First-principles data

Formula; Symmetry; System; Theory; Remark; Result
ordered In0.125Al0.875N; Cm; Dy substituting for In; HSE06 hybrid DFT; 4f levels left out; "transition level above valence band (+1/0) 0.32 eV; transition level below conduction band (+1/0) 4.23 eV"
Ag4HgGe2S7; Cc; Sr substituting for Ag, on the 4a site, fractional coordinates 0, 0.11, 0; r2SCAN with HSE06 band edges; -; "transition level above valence band (+1/0) 1.61 eV; transition level below conduction band (+1/0) 0.01 eV"
Ag2BeGeS4; I-4; Er substituting for Ag, 2c lattice site at (0, 0.5, 0.25) in reduced coordinates; r2SCAN with HSE06 band edges; "further charges may be stable; 4f levels left out"; "transition level above valence band (+2/0) 1.58 eV; transition level below conduction band (+2/0) 1.07 eV"
stannite Cu2CdSnSe4; I-42m; interstitial H; HSE06 hybrid DFT; -; "transition level above valence band (+1/0) 0.61 eV; transition level below conduction band (+1/0) 0.00 eV"